Computed values

When CdAlPSe (R3m) is calculated with PBEsol, the calculated band-gap energy is 1.39 eV.
When tetragonal CaCu$_{2}$Au$_{4}$ (I4/mmm) is calculated with HSE06, the calculated band-gap energy is 0.00 eV.
When tetragonal AcCuOTe (P4/nmm) ((001) in-plane biaxial strain of +2%) is calculated with HSE06, the calculated band-gap energy is 2.11 eV.
We ran r2SCAN+U+rVV10 on monoclinic KCdVCl$_{6}$ (Cc) and found that its calculated band-gap energy is 1.61 eV.
When trigonal Rb$_{2}$Pd$_{3}$PtSe$_{6}$ (P-3m1) is calculated with HSE06, the calculated band-gap energy is 1.89 eV.
When triclinic CeS$_{4}$Cl$_{4}$ (P-1) is calculated with HSE06, the calculated band-gap energy is 0.00 eV.
When trigonal Ta$_{3}$Te$_{4}$S$_{2}$ (P3m1) is calculated with HSE06, the calculated band-gap energy is 0.00 eV.
When tetragonal TaNi$_{2}$Si$_{2}$ (I4/mmm) is calculated with AM05, the calculated band-gap energy is 0.00 eV.